Simulation summary

According to WC, SiPd₂ (I4/mmm) has a unit cell volume (Z = 2) of 83.62 Å³.